Computed values

r2SCAN gives Ca<sub>2</sub>Pt<sub>4</sub>AgSn<sub>3</sub> intermetallic (P-4m2, tetragonal) an average volume of calcium atoms by Bader partitioning of 14.4 Å³, an average volume of platinum atoms by Bader partitioning of 26.1 Å³, an average volume of silver atoms by Bader partitioning of 19.2 Å³ and an average volume of tin atoms by Bader partitioning of 20.9 Å³.
r2SCAN+U predicts that copper magnesium zinc oxide (CuMg<sub>6</sub>ZnO<sub>8</sub>) (P4/mmm, tetragonal) has an average volume of copper atoms by Bader partitioning of 8.7 Å³, an average volume of magnesium atoms by Bader partitioning of 4.5 Å³, an average volume of zinc atoms by Bader partitioning of 8.5 Å³ and an average volume of oxygen atoms by Bader partitioning of 13.2 Å³.
r2SCAN predicts that Cs<sub>5</sub>PtAu<sub>2</sub> intermetallic (Pbam, orthorhombic) has an average volume of cesium atoms by Bader partitioning of 42.2 Å³, an average volume of platinum atoms by Bader partitioning of 48.9 Å³ and an average volume of gold atoms by Bader partitioning of 51.5 Å³.
r2SCAN gives Lu3TlC (Pm-3m) an average volume of lutetium atoms by Bader partitioning of 16.1 Å³, an average volume of thallium atoms by Bader partitioning of 41.4 Å³ and an average volume of carbon atoms by Bader partitioning of 17.5 Å³.
r2SCAN+U gives yttrium nickel manganese oxide (Y<sub>4</sub>NiMn<sub>3</sub>O<sub>12</sub>) (P-1, triclinic) an average volume of yttrium atoms by Bader partitioning of 12.0 Å³, an average volume of nickel atoms by Bader partitioning of 8.5 Å³, an average volume of manganese atoms by Bader partitioning of 7.2 Å³ and an average volume of oxygen atoms by Bader partitioning of 12.0 Å³.
r2SCAN predicts that NiRu<sub>2</sub> intermetallic (C2/c, monoclinic) has an average volume of nickel atoms by Bader partitioning of 10.3 Å³ and an average volume of ruthenium atoms by Bader partitioning of 13.6 Å³.
r2SCAN+U predicts that bismuth copper oxide (Bi<sub>5</sub>Cu<sub>2</sub>O<sub>12</sub>) (C2/m, monoclinic) has an average volume of bismuth atoms by Bader partitioning of 16.2 Å³, an average volume of copper atoms by Bader partitioning of 7.8 Å³ and an average volume of oxygen atoms by Bader partitioning of 13.1 Å³.
r2SCAN+rVV10 gives cesium lead zinc telluride (Cs<sub>2</sub>PbZn<sub>2</sub>Te<sub>4</sub>) (C2/m, monoclinic) an average volume of cesium atoms by Bader partitioning of 39.8 Å³, an average volume of lead atoms by Bader partitioning of 26.7 Å³, an average volume of zinc atoms by Bader partitioning of 16.8 Å³ and an average volume of tellurium atoms by Bader partitioning of 45.5 Å³.
r2SCAN+rVV10 predicts that silver aluminum chromium telluride (AgAlCr<sub>4</sub>Te<sub>8</sub>) (F-43m, cubic) has an average volume of silver atoms by Bader partitioning of 24.4 Å³, an average volume of aluminum atoms by Bader partitioning of 9.3 Å³, an average volume of chromium atoms by Bader partitioning of 12.4 Å³ and an average volume of tellurium atoms by Bader partitioning of 36.5 Å³.
r2SCAN gives MgCu<sub>5</sub>Zn<sub>4</sub> intermetallic (P4/mmm, tetragonal) an average volume of magnesium atoms by Bader partitioning of 5.7 Å³, an average volume of copper atoms by Bader partitioning of 14.8 Å³ and an average volume of zinc atoms by Bader partitioning of 12.4 Å³.
r2SCAN predicts that VRh (P4/mmm) has an average volume of vanadium atoms by Bader partitioning of 9.9 Å³ and an average volume of rhodium atoms by Bader partitioning of 16.9 Å³.
r2SCAN predicts that β-ZnCePO has an average volume of cerium atoms by Bader partitioning of 19.0 Å³, an average volume of zinc atoms by Bader partitioning of 13.6 Å³, an average volume of phosphorus atoms by Bader partitioning of 24.8 Å³ and an average volume of oxygen atoms by Bader partitioning of 14.4 Å³.
r2SCAN+rVV10 gives C<sub>10</sub>H<sub>10</sub>Br<sub>2</sub>CdN<sub>2</sub> (Pnnm, orthorhombic) an average volume of nitrogen atoms by Bader partitioning of 14.1 Å³, an average volume of hydrogen atoms by Bader partitioning of 6.2 Å³, an average volume of cadmium atoms by Bader partitioning of 16.1 Å³, an average volume of carbon atoms by Bader partitioning of 11.5 Å³ and an average volume of bromine atoms by Bader partitioning of 37.6 Å³.
r2SCAN gives silver platinum scandium oxide (AgPtScO<sub>4</sub>) (Imma, orthorhombic) an average volume of silver atoms by Bader partitioning of 20.2 Å³, an average volume of platinum atoms by Bader partitioning of 13.4 Å³, an average volume of scandium atoms by Bader partitioning of 8.6 Å³ and an average volume of oxygen atoms by Bader partitioning of 12.1 Å³.
r2SCAN+rVV10 predicts that cesium potassium cadmium chloride (Cs<sub>2</sub>KCd<sub>2</sub>Cl<sub>7</sub>) (I4/mmm, tetragonal) has an average volume of cesium atoms by Bader partitioning of 38.1 Å³, an average volume of potassium atoms by Bader partitioning of 23.8 Å³, an average volume of cadmium atoms by Bader partitioning of 15.2 Å³ and an average volume of chlorine atoms by Bader partitioning of 32.2 Å³.
r2SCAN+U gives MnGeO<sub>4</sub> (Cmmm, orthorhombic) an average volume of manganese atoms by Bader partitioning of 6.6 Å³, an average volume of germanium atoms by Bader partitioning of 6.0 Å³ and an average volume of oxygen atoms by Bader partitioning of 10.8 Å³.